Calculated properties

When BaLaCuTiO6 in P4/mmm is calculated with r2SCAN+U, the maximum local moment m_max is 0.58 μB, the saturation magnetic polarisation J_s is 0.00 T, the magnitude of the spin polarisation P at the Fermi energy is 0.00 % and the energy by which FM order is favored over the best competing order is -30 meV per magnetic atom.